DFT results

Y2PtAl in P2_1/m by DFT-r2SCAN -> energy above the convex hull 57 meV per atom, cohesive energy Ec 5.28 eV per atom, density of states at the Fermi energy 0.66 per eV per atom, γ_band 6.20 mJ/(mol K²), mass per unit volume 7.08 g cm⁻³, SOC-corrected formation energy -0.899 eV per atom
Rh2AuGa2 in P4/mbm by DFT-r2SCAN -> energy above the convex hull 106 meV per atom, cohesive energy Ec 4.47 eV per atom, density of states at the Fermi energy 0.42 per eV per atom, γ_band 4.90 mJ/(mol K²), mass per unit volume 12.2 g cm⁻³, SOC-corrected formation energy -0.475 eV per atom
Sc4MgRu3 in P4/mmm by DFT-r2SCAN -> energy above the convex hull 0.0 meV per atom, cohesive energy Ec 5.10 eV per atom, density of states at the Fermi energy 0.68 per eV per atom, γ_band 12.88 mJ/(mol K²), mass per unit volume 5.78 g cm⁻³
V2AlB6 in P6/mmm by DFT-r2SCAN -> energy above the convex hull 27 meV per atom, cohesive energy Ec 6.07 eV per atom, density of states at the Fermi energy 0.24 per eV per atom, γ_band 4.95 mJ/(mol K²), mass per unit volume 4.47 g cm⁻³
MnPtIrO6 in P-31c by r²SCAN+U -> energy above the convex hull 127 meV per atom, density of states at the Fermi energy 0.26 per eV per atom, γ_band 5.49 mJ/(mol K²), mass per unit volume 8.99 g cm⁻³, SOC-corrected formation energy -1.100 eV per atom
Ca2Ag6Al3 in R-3c by DFT-r2SCAN -> energy above the convex hull 0.0 meV per atom, cohesive energy Ec 3.19 eV per atom, density of states at the Fermi energy 0.40 per eV per atom, γ_band 10.3 mJ/(mol K²), mass per unit volume 6.06 g cm⁻³
Sc8GeAs3Se4 in R-3m by DFT-r2SCAN -> energy above the convex hull 1 meV per atom, cohesive energy Ec 5.12 eV per atom, density of states at the Fermi energy 0.37 per eV per atom, γ_band 13.9 mJ/(mol K²), mass per unit volume 4.90 g cm⁻³
NiIr4 in R-3m by DFT-r2SCAN -> energy above the convex hull 28 meV per atom, cohesive energy Ec 6.61 eV per atom, density of states at the Fermi energy 1.03 per eV per atom, γ_band 12.20 mJ/(mol K²), mass per unit volume 20.19 g cm⁻³, SOC-corrected formation energy 0.013 eV per atom
LaRhIr in Imma by DFT-r2SCAN -> energy above the convex hull 0.0 meV per atom, cohesive energy Ec 6.26 eV per atom, density of states at the Fermi energy 0.41 per eV per atom, γ_band 2.88 mJ/(mol K²), mass per unit volume 12.74 g cm⁻³, SOC-corrected formation energy -0.760 eV per atom
La4Ag3Si in P4/mmm by DFT-r2SCAN -> energy above the convex hull 63 meV per atom, cohesive energy Ec 3.98 eV per atom, density of states at the Fermi energy 0.76 per eV per atom, γ_band 14.40 mJ/(mol K²), mass per unit volume 6.90 g cm⁻³
BaYAuSi3 in Fmmm by DFT-r2SCAN -> energy above the convex hull 91 meV per atom, cohesive energy Ec 4.59 eV per atom, density of states at the Fermi energy 0.48 per eV per atom, γ_band 6.78 mJ/(mol K²), mass per unit volume 6.13 g cm⁻³, SOC-corrected formation energy -0.673 eV per atom
Zr2CoPt9 in P4/mmm by DFT-r2SCAN -> energy above the convex hull 7 meV per atom, cohesive energy Ec 6.39 eV per atom, density of states at the Fermi energy 0.59 per eV per atom, γ_band 16.7 mJ/(mol K²), mass per unit volume 17.59 g cm⁻³, SOC-corrected formation energy -0.756 eV per atom